We ran DFT-HSE06 on cubic strontium manganese fluoride SrMn₄F₁₂ (Im3̄m) and found that its computed spin-resolved band gap (one channel) is 8.50 eV.